First-principles data

## As1 Cd1 I1 Sr1 (space group R-3m, #166)
r2SCAN+D3(BJ) results
calculated bandgap: 1.09 eV